First-principles data

PBE+D3(BJ) predicts that ordered WSe₀.₂₅Te₁.₇₅ in No. 6 has a unit cell volume of 289.8 Å³, a number of atoms in the cell of 12 and a volume per atom of 24.15 Å³.

r2SCAN meta-GGA predicts that Lu₂ScNbO₇ in No. 63 has a unit cell volume (44 atoms) of 539.3 Å³.